crystal & space group & functional & result \\
\hline
trigonal K3H2Br & #164 & SevenNet-0 (machine-learned potential) & volume of the conventional unit cell 168.4 Å³; number of atoms in the cell 6 \\
trigonal Zr3Co8Al & #156 & DFT-r2SCAN & cell volume V (Z = 1) 162.5 Å³ \\
In2Al3P5 & R3m & DFT-PBEsol & unit-cell volume (hexagonal axes, 30 atoms) 670.6 Å³; volume per atom 22.35 Å³ \\
tetragonal copper metaborate (CuB2O4) & #122 & PBE+D3 & unit cell volume (84 atoms) 752.6 Å³ \\